First-principles data

DFT-LDA run on MoAg (space group Pmma) finished: density of states within about 0.2 eV of the Fermi level = 0.797 states/eV per atom, mean Fermi velocity = 3.973 10⁵ m/s
GGA-PBEsol run on TiRu5Si4 (space group P4/mmm), (101) surface, 11.5 Å film finished: density of states within about 0.2 eV of the Fermi level = 0.415 states/eV per atom
GW (G0W0 from PBEsol) run on HfTe (space group P4/nmm), +3.6% biaxial strain in the (001) plane finished: density of states within about 0.2 eV of the Fermi level = 0.610 states/eV per atom, mean Fermi velocity = 3.304 10⁵ m/s
AM05 run on W2MoGeC4 (space group P3m1), +0.5% biaxial strain in the (11-20) plane finished: density of states within about 0.2 eV of the Fermi level = 0.517 states/eV per atom